crystal; symmetry; functional; result
AgAuI2; #9; r2SCAN; "cell volume V 568.3 Å³; number of formula units Z 4; volume per atom 35.52 Å³"
wurtzite ZnS; P63mc; LDA; "cell volume V 74.33 Å³; number of atoms in the cell 4"
HfZrCo2Ni2In2; #115; SevenNet-l3i5 (machine-learned potential); "conventional cell volume 125.4 Å³; number of formula units Z 1"
Pb2SnZnTe4; #123; SOGGA; unit-cell volume (Z = 1) 239.2 Å³
VRuB; #51; PBE; unit cell volume (Z = 6) 194.8 Å³
orthorhombic SrHfO3; #62; r2SCAN; "unit cell volume 273.0 Å³; number of formula units Z 4"
TaNbPt; Fmmm; r²SCAN+rVV10; unit cell volume (24 atoms) 420.0 Å³
Ba2AuIn3; #8; r2SCAN; unit cell volume (Z = 2) 373.6 Å³
GeSe2; P21/c; rev-vdW-DF2; unit cell volume (Z = 4) 329.4 Å³
CaMg5Se6; #157; HSE06; "unit cell volume 331.1 Å³; number of atoms in the cell 12; volume per atom 27.59 Å³"
MgCoZn4O6; P3; PBEsol; "volume of the conventional unit cell 141.7 Å³; number of formula units Z 1"
FeAl3; #63; r2SCAN; volume of the unit cell (16 atoms) 225.1 Å³
YNHCl; #166; r²SCAN+D4; unit cell volume (hexagonal axes, Z = 6) 388.8 Å³
Co2PtNi; #38; EAM (force field); unit-cell volume (16 atoms) 186.1 Å³
WAlO4; #12; r2SCAN; "cell volume (48 atoms) 485.6 Å³; volume per atom 10.12 Å³"
Tb2Ni12P7; P-6; PBE; cell volume (Z = 1) 260.6 Å³